DFT results

Within r²SCAN+rVV10 with HSE06 band edges, Fm-3m BaO(100) on Cmce Bi2TeO6(010) is found to have a valence band lineup (BaO measured from Bi2TeO6) of 0.96 eV and a conduction band lineup (BaO measured from Bi2TeO6) of 1.23 eV.

GaCrF6 [R-3, No. 148] (T = 300 K) was studied in r²SCAN+U, where its cutoff frequency for 50% of the phonon heat transport in 100 nm grains equals 100 cm⁻¹ and its cutoff frequency for 90% of the phonon heat transport in 100 nm grains equals 256 cm⁻¹.

Within Boltzmann equation in r²SCAN+rVV10, with In's mass set to 27, InTe [P6_3/mmc, No. 194] (temperature: 300, mass of: In, mass: 27.0) is found to have a Tr(κph)/3 at T = 300 K from the phonon Boltzmann equation at the r2SCAN level, with one atomic species assigned a different mass of 8.60 W/m-K, a lattice thermal conductivity along the most conductive direction at 300 K (BTE, r2SCAN, atomic mass of one element changed) of 12.10 W/m-K, a lattice thermal conductivity along the least conductive direction at 300 K (BTE, r2SCAN, one element's atomic mass modified) of 1.60 W/m-K, a ratio of maximum to minimum directional lattice thermal conductivity at 300 K from the Boltzmann transport equation with r2SCAN and an altered atomic mass for one element of 7.56, a κ_lat (avg., isotopically pure, 300 K, r2SCAN-BTE, mass of one element modified) of 9.25 W/m-K and a mean phonon Γ/ω at 300 K (r2SCAN BTE, atomic mass of one species altered) of 0.90 %.

Within rev-vdW-DF2, SbSe2 [P-3m1, No. 164] is found to have an average DOS within approximately ±0.2 eV of the Fermi level of 0.605 states/eV per atom, a mean Fermi velocity ⟨vF⟩ of 5.389 10⁵ m/s and a relative energy vs. the C2/m polymorph of 54.53 meV atom⁻¹.

Cu2HgSnS3Te [Cm, No. 8] was studied in r2SCAN meta-GGA, where its a-axis length equals 8.133 Å, its cell parameter along the b axis equals 8.128 Å and its c equals 6.917 Å.

Within DFT (PBEsol), Co substituting for Rh (next to 8 Al and 6 Rh) in Rh4CuAl3 [Pmmm] (1 in 16) is found to have a ΔE_sub of 1.1 eV.

RbTaSe2 [P-6m2] was studied in SCAN+rVV10, where its theoretical smallest direct gap equals 1.035 eV.

Within r2SCAN meta-GGA, Rb2NaGdH6 [Fm-3m, No. 225] is found to have an E_compound − E_competing phases of 104 meV atom⁻¹.

Sc2Hf5Nb3C10 [R-3m, No. 166] was studied in r2SCAN meta-GGA, where its atomic volume equals 12 Å^3/atom.

Within r²SCAN+rVV10, KTlO [C2/m] is found to have a root mean square displacement (RMSD) of K along the crystallographic a axis at 298 K of 0.134 Å, a √⟨u_b²⟩ of K at 298 K of 0.132 Å, a r.m.s. amplitude of thermal vibration of K along the c-axis at T = 298 K of 0.134 Å, a root mean square displacement (RMSD) of Tl along the crystallographic a axis at 298 K of 0.126 Å, a √⟨u_b²⟩ of Tl at 298 K of 0.116 Å and a r.m.s. amplitude of thermal vibration of Tl along the c-axis at T = 298 K of 0.124 Å.

Within r2SCAN meta-GGA, ZrCoAl5 [P4/mmm, No. 123] is found to have a Vzz at the Zr nucleus of -2.78 ×10²¹ V/m², a quadrupole asymmetry parameter for zirconium of 0.00, an absolute value of eQV_zz/h at the zirconium nucleus of 11.8 MHz, a highest Zr NQR frequency of 3.55 MHz, a Vzz at the Co nucleus of 1.29 ×10²¹ V/m² and a quadrupole asymmetry parameter for cobalt of 0.00.

Ni4Zn3Si [P4/mmm, No. 123] was studied in r2SCAN meta-GGA, where its G equals 67 GPa and its elastic modulus equals 177 GPa.

Experimentally, LaIn3 (Pm-3m) has a formation enthalpy of -49.94 kcal/mol (AuCu3 type, 298 K, DTA). LaIn3 [Pm-3m, No. 221] was studied in r2SCAN meta-GGA, where its formation energy per atom equals -0.6 eV atom⁻¹.

A gallium dopant on a germanium site in GeCN3H6I3 [P2_1/c, No. 14] was studied in r²SCAN+rVV10, against HSE06's band edges, where its deepest defect level measured from the nearest band edge equals 1.07 eV, its donor energy level below the bottom of the conduction band equals 2.34 eV and its dopant acceptor ionisation energy from the valence-band edge equals 1.07 eV.

Within r²SCAN with HSE06 band edges, a niobium dopant on a zirconium site in Zr3SiO8 [I-42m, No. 121] (Wyckoff position 4d (0, 0.5, 0.25)) is found to have a (0/-) charge transition level above the VBM of 4.44 eV and a (0/-) charge transition level below the CBM of 1.22 eV.

Sn2SbSe3 [Immm, No. 71] was studied in r²SCAN+rVV10, where its bare Drude plasma energy equals 4.49 eV, its minimum principal-axis bare plasma energy ħω_p,min equals 3.05 eV, its lowest plasmon energy ħω_pl equals 15.94 eV, its total solar absorptance of an opaque surface equals 34 %, its T_lum (film thickness 10 nm) equals 10 % and its hyperbolic bandwidth equals 0.00 eV.